First-principles data

Formula; Space group; Case; Method; Remark; Result
Ca3Cu4Sb4; P-3m1; -; r²SCAN; -; "colour CIELAB (L*) 73; colour CIELAB (a*) -5; colour CIELAB (b*) 5; colour CIELAB (C*) 7"
HgAlSBr; P3m1; -; PET-MAD-S 1.6+D3(BJ) (machine-learned potential); -; "shear modulus (Hill average) 11.88 GPa; Young's modulus (Hill average) 30.54 GPa; elastic constant C11 67.42 GPa; elastic constant C12 22.91 GPa; elastic constant C13 6.61 GPa; elastic constant C33 29.68 GPa"
ZrCuSiAs-type AsLaOZn; -; at T = 300 K; r²SCAN; -; "lattice thermal conductivity within one 100 nm grain (a) 5.6 W/(m K); lattice thermal conductivity within one 100 nm grain (b) 5.6 W/(m K); lattice thermal conductivity within one 100 nm grain (c) 1.6 W/(m K)"
AlCu2O7Sr2Y; Ima2; -; r²SCAN+U; -; "mean Bader charge (Sr) 1.61 e; mean Bader charge (Y) 2.24 e; mean Bader charge (Cu) 1.10 e; mean Bader charge (Al) 2.54 e; mean Bader charge (O) -1.46 e"
Ba3O2; I41md; (1 1 0) slab, 5.5 Å thick film; TM; doubtful: it includes the strain energy of another functional's geometry; surface energy 0.34 J/m2
Ba3PdAs4; Immm; -; r²SCAN+rVV10; -; "wavelength (dip in reflectance) 400 nm; reflectance (dip in reflectance) 36 %"
HfRhZr; P4/nmm; -; r²SCAN; -; "absorption of a small sphere in water (400 to 700 nm) 13 μm²/μm³; absorption of a small sphere in water (700 to 1350 nm) 5.1 μm²/μm³"
Ba2NiO6Te; R-3m; (11-20) slab, 2 O termination above Ba2NiTeO2; r²SCAN+U; -; moment within spheres of topmost atoms (Ni) 1.60 μB
HoSe2; P4/nmm; -; r²SCAN; -; "unscreened plasma energy of free electrons 5.48 eV; least unscreened plasma energy over polarisations 0.25 eV; lowest plasmon 18.27 eV; sunlight absorbed by an opaque piece 48 %; width of hyperbolic range 1.75 eV"
Br2I2RbTl; Ama2; -; HSE06; -; net moment 0.00 μB/atom
C13H10Cl2N2PdS; P-1; -; r²SCAN+rVV10; -; "nearest neighbours (Pd–C) 1.98 Å; nearest neighbours (Pd–Cl) 2.31 Å"
Cu2GeS3; Imm2; Cu vacancy, in the growth that favours it most; r²SCAN with HSE06 band edges; -; "formation energy with Fermi level at valence band top (charge 0) 0.72 eV; formation energy with Fermi level at valence band top (charge -1) 0.75 eV"
HgLiO4V; P-421m; -; r²SCAN+rVV10; -; volume 13.5 Å³/atom
alpha-neodymium metaborate; -; Cl-for-O substitution, 8f site, fractional coordinates 0.2, 0.41, 0.5; r²SCAN with HSE06 band edges; 4f levels left out; "transition level above valence band (+1/-1) 4.98 eV; transition level below conduction band (+1/-1) 2.40 eV"
Sc6GeSi2S3; C2/m; -; r²SCAN; -; mean interband ε2 from 800 to 2500 nm 17
TeSeO4; Cc; N on O's site, site 4a at 0.19 0.39 0.18; r²SCAN with HSE06 band edges; further charges may be stable; "zero phonon line (electron capture at charge 0) 3.30 eV; relaxation energy (electron capture at charge 0) 1.03 eV; mean phonon energy (electron capture at charge 0) 50 meV; lower bound on the Huang Rhys factor (electron capture at charge 0) 20.5; classical barrier to nonradiative capture (electron capture at charge 0) 1.25 eV; emission peak if radiative (electron capture at charge 0) 2.27 eV"
MgZnTe2; I-42d; Te on Zn's site, in the growth that favours it most; r²SCAN+rVV10 with HSE06 band edges; -; "formation energy with Fermi level at valence band top (charge +2) 0.80 eV; formation energy with Fermi level at valence band top (charge +1) 1.07 eV; formation energy with Fermi level at valence band top (charge 0) 1.75 eV; formation energy with Fermi level at valence band top (charge -1) 3.39 eV; formation energy with Fermi level at valence band top (charge -2) 5.07 eV"
Li4PdSn; P3m1; (0001) slab, different surface termination; r²SCAN; -; surface energy 0.63 J/m2
HfZrO4; Pc; Ga on Hf's site next to Ti on Hf's site, an ordered alloy; r²SCAN; "the host may rearrange around Ga_Hf–Ti_Hf(+1); the host may rearrange around Ga_Hf(+1)"; binding energy (positive if they attract) (Ga_Hf(+1) + Ti_Hf(0) → Ga_Hf–Ti_Hf(+1)) 0.30 eV
F6Fr3Y; I4/m; -; PBEsol; without LO-TO splitting; top optical phonon 456 cm-1
NiRh2Sb; Pmmn; -; r²SCAN + SOC; -; spin magnetisation 0.19 T
AsMn3; Cmcm; (0 0 1) slab; r²SCAN; perhaps lowered by a distortion; surface energy 0.84 J/m2
Mg14ZrGa; Amm2; -; r²SCAN; -; "width of hyperbolic range 0.00 eV; mean interband ε2 from 800 to 2500 nm 72"
Ca2FSr; Fd-3m; -; r²SCAN+rVV10; -; bulk modulus 26 GPa